Crystal, Symmetry, Functional, r²SCAN bandgap including SOC [eV]
orthorhombic Bi3InTe6, Cmc21, r²SCAN+SOC, 0.17
tetragonal CsTl(SeH)2, I4/m, r²SCAN+SOC, 1.97